Computed values

According to r2SCAN+rVV10 shifted to the HSE06 gap, C9H10N2 (space group P21) has a real part of the refractive index for E ∥ b at 589 nm of 1.70, a n(589 nm) at 7° from the a axis of 1.78 and a refractive index (589 nm, nearly ⊥ ab plane) of 1.84.
According to r2SCAN+U+rVV10 shifted to the HSE06 gap, triclinic MgCo$_{5}$MnO$_{12}$ (space group P1) has a refractive index along c* at a wavelength of 589 nm of 2.39, a n(589 nm) at 10° from the a axis of 3.04 and a principal refractive index at 589 nm (40° from b) of 3.05.